Ti$_4$Nb$_2$N$_7$ [P$\bar{4}$m2, No. 115] by r2SCAN => volume of the unit cell (13 atoms) 129.3 Å³